| formula | symmetry | system | observed | functional | result |
|---|---|---|---|---|---|
| tetragonal Hf<sub>6</sub>MoWCo<sub>4</sub> | I4/mmm | at the lattice parameters of Al<sub>6</sub>MoWCo<sub>4</sub> | - | r2SCAN | lowest ω<sub>opt</sub>(Γ) (< 0 if imaginary) 81.02 cm⁻¹ |
| rhombohedral BaCa<sub>2</sub>Ag<sub>2</sub>Ga<sub>2</sub> | R-3m | - | - | PET-OMat-S (machine-learned potential) | lowest ω<sub>opt</sub>(Γ) (< 0 if imaginary) 48.25 cm⁻¹ |
| trigonal Lu<sub>2</sub>In<sub>3</sub>Ga<sub>3</sub>N<sub>8</sub> | P3m1 | at the lattice parameters of Sc<sub>2</sub>In<sub>3</sub>Ga<sub>3</sub>N<sub>8</sub> | - | HSE06 | lowest ω<sub>opt</sub>(Γ) (< 0 if imaginary) 31.83 cm⁻¹ |
| tetragonal CdAg<sub>2</sub>TiS<sub>4</sub> | I-4 | - | - | r2SCAN | lowest ω<sub>opt</sub>(Γ) (< 0 if imaginary) 31.67 cm⁻¹; average ε<sub>∞</sub> 7.194; orientationally averaged refractive index in the long-wavelength limit 2.682 |
| tetragonal RuPt | P4/mmm | +4.5% shear deformation between [100] and [001] | - | PET-OMAD-S (machine-learned potential) | lowest ω<sub>opt</sub>(Γ) (< 0 if imaginary) 145.8 cm⁻¹ |
| tetragonal YRu<sub>2</sub>Sb<sub>2</sub> | I4/mmm | - | - | PBEsol | lowest ω<sub>opt</sub>(Γ) (< 0 if imaginary) 80.77 cm⁻¹ |
| Ti2NSb | R3m | - | - | PBEsol | lowest ω<sub>opt</sub>(Γ) (< 0 if imaginary) 131.5 cm⁻¹; phonon resistivity ρ<sub>ph</sub> perpendicular to c at T = 300 K 16.65 μΩ-cm; c-axis electron-phonon resistivity at 300 K 24.67 μΩ-cm; e-ph coupling constant 0.423; electron mean free path at 300 K 6.233 nm |
| hexagonal Ag<sub>5</sub>Sn | P-62m | (0001) plane strained biaxially by -2% | - | PET-OMat-S (machine-learned potential) | lowest ω<sub>opt</sub>(Γ) (< 0 if imaginary) 51.27 cm⁻¹ |
| Li2Be2PBi | P4mm | - | - | PET-OMat-S (machine-learned potential) | lowest ω<sub>opt</sub>(Γ) (< 0 if imaginary) 81.05 cm⁻¹ |
| tetragonal Zr<sub>8</sub>Ni<sub>3</sub>Ge | P422 | at the lattice parameters of Zr<sub>8</sub>Si<sub>3</sub>Ge | - | PET-OMat-S (machine-learned potential) | lowest ω<sub>opt</sub>(Γ) (< 0 if imaginary) 77.45 cm⁻¹ |
| rhombohedral Al<sub>5</sub>As<sub>2</sub>Sb<sub>3</sub> | R3m | - | - | r2SCAN | lowest ω<sub>opt</sub>(Γ) (< 0 if imaginary) 42.54 cm⁻¹ |
| orthorhombic SrGa<sub>2</sub>Al<sub>4</sub> | Cmmm | - | - | PBEsol | lowest ω<sub>opt</sub>(Γ) (< 0 if imaginary) 85.68 cm⁻¹ |
| IrAlF6 | R-3 | - | - | HSE06 | lowest ω<sub>opt</sub>(Γ) (< 0 if imaginary) 141.9 cm⁻¹ |
| tetragonal LuCo<sub>2</sub>BGe | I4mm | - | - | PBEsol | lowest ω<sub>opt</sub>(Γ) (< 0 if imaginary) 146.4 cm⁻¹; phonon resistivity ρ<sub>ph</sub> perpendicular to c at T = 300 K 17.26 μΩ-cm; c-axis electron-phonon resistivity at 300 K 6.619 μΩ-cm; e-ph coupling constant 0.228; electron mean free path at 300 K 10.53 nm |
| rhombohedral Al<sub>4</sub>C<sub>3</sub> | - | +5.4% shear deformation between [0001] and [11-20] | unstrained Al4C3 (hexagonal, R-3m): refractive index 2.7 (at 589 nm) | r2SCAN | lowest ω<sub>opt</sub>(Γ) (< 0 if imaginary) 171.7 cm⁻¹; average ε<sub>∞</sub> 7.294; orientationally averaged refractive index in the long-wavelength limit 2.701 |
| B2 NiAl | Pm-3m | +2% uniaxial strain along [110] | - | PBEsol | lowest ω<sub>opt</sub>(Γ) (< 0 if imaginary) 283.9 cm⁻¹ |